First-principles data

compound & space group & case & theory & remark & formation energy [eV per atom] \\
\hline
C6H4N2O10Zn & C2/c & - & r2SCAN+rVV10 & - & -0.66 \\
Zr5As4 & P63/mcm, hexagonal & - & GGA-PBEsol & - & -1.09 \\
KBa2O & Cmme, orthorhombic & - & r2SCAN+rVV10 & - & -1.39 \\
AlSiP & P3m1, trigonal & - & LAK & doubtful: it includes the strain energy of another functional's geometry & -0.45 \\
ordered Mg0.5Zn0.5CuO2 & Pmm2, orthorhombic & - & r2SCAN+rVV10 & doubtful: it includes the strain energy of another functional's geometry & -1.25 \\
Sc3VO6 & R-3, rhombohedral & - & r2SCAN+U & - & -3.59 \\
KLaTiS4 & P21/m & - & r2SCAN+rVV10 & - & -1.91 \\
ScCoBC & Pmm2, orthorhombic & 3:3 superlattice & HSE06 & - & -0.19 \\
Rb2GeSeTe & P21/m & - & r²SCAN & - & -0.87 \\
MgSn2O5 & Cmcm, orthorhombic & - & HSE06 & - & -1.93 \\
BaAu2O2 & I41/amd, tetragonal & - & MACE-MPA-0 (machine-learned potential) & - & -1.21 \\
BaMgSe2O6 & R-3, rhombohedral & - & r²SCAN & - & -1.90 \\